First-principles data

Within PET-MAD-S 1.6 (machine-learned potential), tetragonal Ca4GaSb in No. 123 is found to have a V/N of 33.8 Å³ per atom.